orthorhombic VO$_2$ (space group Pbcn) by r²SCAN+U → volume of the unit cell 117.2 Å³, number of atoms in the cell 12
monoclinic Y$_3$Ga$_3$In$_2$N$_8$ (space group P2/m) by PBEsol → volume of the unit cell (Z = 1) 199.5 Å³
orthorhombic MgPbS$_2$ (space group Pmc2$_1$) by AM05 → volume of the unit cell (Z = 2) 219.2 Å³
HfZrO4 (space group Cmmm) by LDA → volume of the unit cell 146.7 Å³, number of atoms in the cell 12, volume per atom 12.23 Å³
rhombohedral GeBi$_2$Te$_4$ (space group R$\bar{3}$m) by LDA → volume of the unit cell (hexagonal axes) 655.6 Å³, number of formula units Z 3
hexagonal GdCuGe (space group P6$_3$/mmc) by PBEsol → volume of the unit cell 113.5 Å³, number of atoms in the cell 6, volume per atom 18.92 Å³
YMnCo (space group Imma) by MACE-MPA-0 (machine-learned potential) → volume of the unit cell 196.0 Å³, number of formula units Z 4
triclinic C$_2$H$_4$N$_6$O$_4$ (space group P$\bar{1}$) by r²SCAN+rVV10 → volume of the unit cell (64 atoms) 636.8 Å³
tetragonal As$_2$O$_2$Te (space group I4/mmm) by SCAN+rVV10 → volume of the unit cell 155.3 Å³, number of formula units Z 2, volume per atom 15.53 Å³
trigonal Zr$_2$NH$_2$ (space group P$\bar{3}$m1) by r2SCAN → volume of the unit cell 51.20 Å³, number of formula units Z 1
tetragonal SrTiO$_3$ (space group P4mm) by MACE-MPA-0 (machine-learned potential) → volume of the unit cell (5 atoms) 61.73 Å³
trigonal MgHg$_2$S$_2$Se (space group P3m1) by SevenNet-0 (machine-learned potential) → volume of the unit cell (Z = 1) 161.4 Å³, volume per atom 26.91 Å³
tetragonal RhNiAl$_2$ (space group P4/mmm) by MACE-MPA-0 (machine-learned potential) → volume of the unit cell (4 atoms) 51.21 Å³
monoclinic InGa$_2$Al$_2$PAs$_4$ (space group Cm) by PET-OMAD-S (machine-learned potential) → volume of the unit cell 464.7 Å³, number of formula units Z 2
LiNbSO6 (space group R3) by PET-OMat-S (machine-learned potential) → volume of the unit cell (hexagonal axes) 267.0 Å³, number of formula units Z 3, volume per atom 9.889 Å³
tetragonal MnFePt$_4$Ga$_2$ (space group P4/mmm) by r2SCAN → volume of the unit cell 115.5 Å³, number of atoms in the cell 8
monoclinic W$_2$Se$_3$S (space group Pm) by rev-vdW-DF2 → volume of the unit cell 120.1 Å³, number of formula units Z 1
hexagonal LiMgGa$_4$ (space group P$\bar{6}$m2) by r2SCAN → volume of the unit cell (6 atoms) 106.3 Å³
orthorhombic NaSi$_3$As$_3$ (space group Cmc2$_1$) by r²SCAN+rVV10 → volume of the unit cell 659.4 Å³, number of atoms in the cell 28
Ni7Pb (space group P-6m2) by GAM (remark: doubtful) → volume of the unit cell (Z = 1) 101.1 Å³
orthorhombic La$_3$Si$_2$B$_{12}$ (space group Cmmm) by r2SCAN → volume of the unit cell (34 atoms) 410.7 Å³
cubic Mg$_3$Sr (space group Fm$\bar{3}$m) by vdW-DF → volume of the unit cell 463.9 Å³, number of atoms in the cell 16, volume per atom 29.00 Å³
orthorhombic IrCo$_5$Ag$_2$ (space group Amm2) by MACE-MPA-0 (machine-learned potential) → volume of the unit cell (Z = 2) 212.6 Å³, volume per atom 13.29 Å³
LiSrMgSiN3 (space group C2/m) by HSE06 → volume of the unit cell (Z = 4) 344.6 Å³
trigonal HgCd$_3$Se$_3$Te (space group P3m1) by PET-OMat-S (machine-learned potential) → volume of the unit cell 253.1 Å³, number of formula units Z 1
monoclinic Tl$_2$HfBr$_2$Cl$_4$ (space group C2/m) by r²SCAN+rVV10 → volume of the unit cell 513.9 Å³, number of atoms in the cell 18
tetragonal Cu$_2$InBSe$_4$ (space group I$\bar{4}$) by HSE06 → volume of the unit cell 332.8 Å³, number of atoms in the cell 16, volume per atom 20.80 Å³
orthorhombic Sn$_3$SeTe$_2$ (space group Pmmn) by CHGNet 0.3.0 (machine-learned potential) (remark: doubtful: it relaxed to a cell whose proportions differ from the given one's by over 8%) → volume of the unit cell 378.4 Å³, number of atoms in the cell 12, volume per atom 31.53 Å³
orthorhombic VMo$_4$Sn (space group Cmmm) by r2SCAN → volume of the unit cell 192.0 Å³, number of atoms in the cell 12
Y4BiAs2Se (space group P2/m) by r²SCAN+rVV10 → volume of the unit cell (Z = 1) 207.2 Å³, volume per atom 25.90 Å³
monoclinic Hf$_2$TiS$_2$Se$_4$ (space group C2/m) by rVV10 → volume of the unit cell (18 atoms) 428.0 Å³
Hf2TcRh (space group Fm-3m) by r2SCAN → volume of the unit cell 273.4 Å³, number of formula units Z 4, volume per atom 17.09 Å³